Computed values

InN (space group F-43m), Sn on In's site, in equilibrium with the phases into which the crystal would decompose; r2SCAN with HSE06 band edges (remark: further charges may be stable; Its formation energy is below zero at every Fermi level, so either the crystal takes up this defect in bulk, or a competing phase that would limit it isn't listed); formation energy in the +1 charge state with the Fermi level at the valence band maximum: -1.35 eV; formation energy in the 0 charge state with the Fermi level at the valence band maximum: -0.89 eV
CuRhF6 (space group No. 163); r2SCAN shifted to the HSE06 gap; theoretical E_onset − E_g: 0.02 eV; threshold energy for direct absorption of 10 per micrometer: 1.18 eV; α at 589 nm (direct transitions only): 55 per μm; ideal solar cell efficiency η (thickness L = 0.5 μm, direct absorption): 29.7 %
Zr2Ni2In (space group No. 65); SevenNet-l3i5 (machine-learned potential); lowest zone-center optical phonon frequency (negative if imaginary): 77.04 cm⁻¹
Zr4InGeN2 (space group No. 187); r²SCAN; formation enthalpy: -1.25 eV/atom
face-centered cubic Au(110)/cubic Y3Al5O12(110); r2SCAN+rVV10; shortest nearest-neighbour distance across the interface: 2.09 Å
AlSb0.5625P0.4375/In0.75Ga0.25As0.3125P0.6875, coherently strained to (001)-oriented AlSb0.5625P0.4375; HSE06 with spin–orbit coupling; VBM of AlSb0.5625P0.4375 relative to In0.75Ga0.25As0.3125P0.6875: 0.219 eV; theoretical E_g(AlSb0.5625P0.4375): 1.398 eV; theoretical E_g(In0.75Ga0.25As0.3125P0.6875): 1.137 eV
HfCu4Cd (space group No. 216); r²SCAN; theoretical band gap: 0.00 eV
Co4Ni4AsP3 (space group No. 107), pressurized to 10 GPa; PBEsol; lowest zone-center optical phonon frequency (negative if imaginary): 74.35 cm⁻¹